| Formula | Space group | Case | Functional | Remark | Result |
|---|---|---|---|---|---|
| Cd$_{8}$Zn$_{4}$Se$_{5}$S$_{3}$Te$_{4}$ | P1 | - | PBE+D3 | - | mean electron effective mass 0.09 m_e |
| cubic Ca$_{3}$PCl$_{3}$ | - | - | DFT (PBEsol) | without LO-TO splitting | highest zone-center phonon frequency 277 cm-1 |
| ScInN$_{2}$ | P4/mmm | at 3 GPa | PET-OMat-S (machine-learned potential) | - | volume 12.1 Å³/atom |
| SbPO4 | P21/m | - | hybrid DFT (HSE06) | - | volume 14.6 Å³/atom |